Task: estimate the DFT (r2SCAN) result for tetragonal HgPb5Bi2 (I4/mmm).
Answer: net spin moment 0.00 μB/atom

Task: estimate the DFT (PBEsol) result for cubic Sc3PbC (Pm-3m).
Answer: a-axis length 4.509 Å, mass per unit volume 6.412 g/cc and mean nearest-neighbour distance 2.441 Å
Experimentally, Sc3PbC (Pm-3m) has a = 4.528 Å (cubic antiperovskite).

Task: estimate the DFT (r2SCAN) result for orthorhombic PtSiS (Pca2_1).
Answer: mass per unit volume 8.65 g/cc, decomposition energy (negative if stable) -66 meV per atom and cohesive energy of the solid 5.26 eV/atom

Q: What does DFT (r2SCAN) give for orthorhombic RbMgFeF6 (Imma)?
A: The maximum atom-resolved spin moment is 4.280 μ_B.